Simulation summary

With PET-OMat-S+D3(BJ) (machine-learned potential), we obtain for Ga2SeS [P-6m2] a unit-cell volume of 183.9 Å³, a number of formula units Z of 2 and a volume per atom of 22.98 Å³. Calculations on La3CoGa3 [C2/m] with r²SCAN yield a unit-cell volume (28 atoms) of 683.5 Å³. Calculations on CaB$_2$S$_4$ [I$\bar{4}$, no. 82] with PBE0 yield a unit-cell volume (14 atoms) of 248.4 Å³ and a volume per atom of 17.74 Å³. With r²SCAN, we obtain for 9R Na a unit-cell volume (hexagonal axes, 9 atoms) of 339.8 Å³. With SevenNet-0 (machine-learned potential), we obtain for NbV$_2$ZrN$_4$ [P4/mmm, no. 123] (remark: not the ground state) a unit-cell volume of 83.28 Å³, a number of atoms in the cell of 8 and a volume per atom of 10.41 Å³. Calculations on ZnPtZr [P$\bar{6}$2m, no. 189] with PET-MAD-S 1.6 (machine-learned potential) yield a unit-cell volume of 155.8 Å³, a number of formula units Z of 3 and a volume per atom of 17.31 Å³. Calculations on AuZnNi$_8$Sc$_2$ [P$\bar{4}$m2, no. 115] with N12 yield a unit-cell volume (12 atoms) of 150.7 Å³. Calculations on ZnPbSe$_2$ [P$\bar{6}$m2, no. 187] with rev-vdW-DF2 yield a unit-cell volume (Z = 2) of 247.3 Å³. Calculations on Sn$_2$NCl [R$\bar{3}$m, no. 166] with GGA-PBE yield a unit-cell volume (hexagonal axes) of 250.8 Å³ and a number of atoms in the cell of 12. Calculations on MgCdSeTe [R3m, no. 160] with SG4 yield a unit-cell volume (hexagonal axes) of 361.9 Å³ and a number of formula units Z of 3. Calculations on Ga$_3$Zn$_2$Sr$_3$ [Cmcm, no. 63] with r²SCAN yield a unit-cell volume of 811.8 Å³, a number of formula units Z of 4 and a volume per atom of 25.37 Å³. With GGA-PBE, we obtain for NbCuCs$_2$Se$_4$ [Fddd, no. 70] a unit-cell volume (Z = 8) of 2281 Å³. Calculations on GaTlSSe [R3m, no. 160] with GGA-PBEsol yield a unit-cell volume (hexagonal axes, 12 atoms) of 265.7 Å³ and a volume per atom of 22.15 Å³. With EAM (force field), we obtain for Co$_3$Ta [R$\bar{3}$m, no. 166] a unit-cell volume (hexagonal axes, 36 atoms) of 441.3 Å³ and a volume per atom of 12.26 Å³. Calculations on Bi$_4$GaIn$_3$ [I$\bar{4}$2m, no. 121] with PET-OMAD-S (machine-learned potential) yield a unit-cell volume of 580.5 Å³ and a number of atoms in the cell of 16. With GGA-PBE, we obtain for SiWO$_5$ [Pm, no. 6] a unit-cell volume (Z = 1) of 98.22 Å³ and a volume per atom of 14.03 Å³. With optB88-vdW, we obtain for Ru$_2$LuSi$_2$ [I4/mmm, no. 139] a unit-cell volume (Z = 2) of 163.6 Å³. Calculations on IrNbSi [Pnma, no. 62] with HSE yield a unit-cell volume of 175.5 Å³ and a number of atoms in the cell of 12. Calculations on Tl5PbBi2 [Pbam] with r²SCAN+rVV10 yield a unit-cell volume (Z = 2) of 486.1 Å³ and a volume per atom of 30.38 Å³. With r²SCAN, we obtain for CuWBa$_2$O$_6$ [I4/mmm, no. 139] a unit-cell volume of 270.4 Å³, a number of atoms in the cell of 20 and a volume per atom of 13.52 Å³. With HSE, we obtain for cubic GeTe a unit-cell volume of 211.1 Å³ and a number of formula units Z of 4. With SevenNet-0 (machine-learned potential), we obtain for LiFeP [P4/nmm] a unit-cell volume (6 atoms) of 81.36 Å³ and a volume per atom of 13.56 Å³. With r²SCAN, we obtain for SrSiOSe$_2$ [P2$_1$2$_1$2$_1$, no. 19] a unit-cell volume of 474.3 Å³ and a number of atoms in the cell of 20. With SevenNet-l3i5 (machine-learned potential), we obtain for Pd$_7$Rh$_2$ [Fmmm, no. 69] a unit-cell volume of 545.1 Å³ and a number of formula units Z of 4.